Ba$_4$ScIr$_3$O$_{12}$ (R$\bar{3}$m) was studied in r²SCAN, where its hull distance equals 0.0 meV/atom, its cohesive energy per atom equals 5.63 eV atom⁻¹, its Fermi-level density of states equals 0.38 per eV per atom, its unenhanced Sommerfeld coefficient γ equals 18.0 mJ/(mol K²), its density ρ equals 8.09 g cm⁻³ and its ΔE$_f$ with SOC equals -2.263 eV atom⁻¹.
Within r²SCAN, Fe2MnGe (F-43m) is found to have a hull distance of 78 meV/atom, a cohesive energy per atom of 4.15 eV atom⁻¹, a Fermi-level density of states of 0.57 per eV per atom, an unenhanced Sommerfeld coefficient γ of 5.36 mJ/(mol K²) and a density ρ of 7.87 g cm⁻³.